Calculated properties

delafossite AgFeO₂ [R-3m, rhombohedral] by r2SCAN+U -> bulk modulus 149 GPa
MgZrSb₂ (magnesium zirconium antimonide) [P-3m1, trigonal] by r2SCAN+rVV10 -> unscreened plasma energy of free electrons 3.34 eV, least unscreened plasma energy over polarisations 2.39 eV, lowest plasmon 15.62 eV, sunlight absorbed by an opaque piece 52 %, daylight through a 10 nm film 41 %, width of hyperbolic range 0.00 eV
B₂CNi₂Th (101) surface [I4/mmm, tetragonal], a half-occupied layer of Th termination above Ni by r2SCAN -> outer atoms move out from slab middle (Th) -0.26 Å
Ba₂PbOsO₆ (barium lead osmium oxide) [P-1, triclinic] by HSE06 -> calculated least direct gap 0.75 eV
BiZnF₅ (bismuth zinc fluoride) [C2/c, monoclinic] by r2SCAN -> mean Bader charge (Bi) 2.30 e, mean Bader charge (Zn) 1.54 e, mean Bader charge (F) -0.77 e
liberite (BeLi₂O₄Si), (011) surface plane, a half-occupied layer of Li termination above O, from the bulk band edges by HSE06 -> surface ionization energy 8.5 eV
YMoN₃ (yttrium molybdenum nitride) [Pmc2₁, orthorhombic] by HSE06 -> energy of formation -0.9 eV per atom
AuCClSe [Cmcm, orthorhombic], -1% (010) biaxial strain by rVV10 (remark: doubtful) -> mean electron mass 0.98 electron masses
PdHg [P63/mmc] by r2SCAN -> bulk modulus 106 GPa
Sr₂Bi₂Se₅ (strontium bismuth selenide) [P-3m1, trigonal] by r2SCAN+rVV10 and r2SCAN -> electron Frohlich coupling 1.12, electron polaron binding 21 meV, electron polaron mass 0.32 m_e, hole Frohlich coupling 1.75, hole polaron binding 33 meV, mean longitudinal polar phonon 18 meV
BiFe2GaO6 [C2/c] by r2SCAN -> mean spins with what they induce (Fe) 4.77 μB
ordered Sn₀.₅Ge₂.₅N₄ [F-43m, cubic] by HSE06 -> bulk modulus 244 GPa
CaCo2Zn [R3m] by r2SCAN -> unscreened plasma energy of free electrons 4.17 eV, least unscreened plasma energy over polarisations 2.45 eV, lowest plasmon 12.07 eV, sunlight absorbed by an opaque piece 46 %, daylight through a 10 nm film 29 %, width of hyperbolic range 0.00 eV
PbTaF₇ (lead tantalum fluoride) [P2₁/m, monoclinic] by r2SCAN -> mean on site force constant (Pb) 76 N/m, mean on site force constant (Ta) 708 N/m, mean on site force constant (F) 140 N/m
AsCuGeSe [R3m, rhombohedral] by MACE-MPA-0 (machine-learned potential) -> elastic constant C44 19.75 GPa, Poisson's ratio (Hill average) 0.331, longitudinal speed of sound in a polycrystal 3.953 km/s, transverse speed of sound in a polycrystal 1.987 km/s, elastic Debye temperature 235.3 K
Ca₄MgFe₈O₁₇ (calcium magnesium iron oxide) [P1, triclinic], (001) surface plane by r2SCAN+U+rVV10 -> surface energy 1.5 J/m²
CsGeKSe₃ [C2/m, monoclinic] by r2SCAN+rVV10 -> energy above hull 1 meV/atom, cohesive energy 3.35 eV/atom, density 3.94 g/cm³
Mg₁₆PoS₇Se₈ [I-42m, tetragonal], non-spin-polarized by r2SCANh -> density 3.01 g/cm³
CsCuSe [P63/mmc] by BEEF-vdW -> elastic constant C33 48.01 GPa, elastic constant C44 13.43 GPa, Poisson's ratio (Hill average) 0.235, longitudinal speed of sound in a polycrystal 3.261 km/s, transverse speed of sound in a polycrystal 1.920 km/s, elastic Debye temperature 203.1 K
amorphous As₃₅Te₆₀Se₅ by r2SCAN+rVV10 (remark: a learned potential made the glass; this method failed its lab check; its conductivities tend to be low) -> Allen-Feldman thermal conductivity (100 K) 0.125 W/(m K), Allen-Feldman thermal conductivity (150 K) 0.129 W/(m K), Allen-Feldman thermal conductivity (200 K) 0.131 W/(m K), Allen-Feldman thermal conductivity (250 K) 0.132 W/(m K), Allen-Feldman thermal conductivity (400 K) 0.133 W/(m K), Allen-Feldman thermal conductivity (500 K) 0.133 W/(m K)
Ta5CrFe4 [P4/mmm] by r2SCAN -> mean Bader basin volume (Ta) 14.9 Å³, mean Bader basin volume (Cr) 12.9 Å³, mean Bader basin volume (Fe) 14.1 Å³
AgAlGeTe4 [I-4] by HSE06 -> calculated band gap 1.1 eV
Zn₃MnFe₈O₁₆ (zinc manganese iron oxide) [R3m, rhombohedral] by r2SCAN+U -> density 5.21 g/cm³, energy above competing phases 0 meV/atom
Cs4CaCd3F12 [Im-3m] by r2SCAN -> volume 18 Å³ per atom